Simulation summary

compound, symmetry, functional, direct absorption at 589 nm [per μm], efficiency of an ideal solar cell 0.5 μm thick by direct absorption [%]
AsGa4P3, No. 215, r2SCAN shifted to the HSE06 gap, 0.10, 11.7
Cs2I6Se, No. 225, r2SCAN+rVV10 shifted to the HSE06 gap, 13, 23.0
GaMo4S8, F-43m, r2SCAN shifted to the HSE06 gap, 8.7, 21.4
GaNb4Se4Te4, No. 216, r2SCAN+rVV10 shifted to the HSE06 gap, 18, 22.2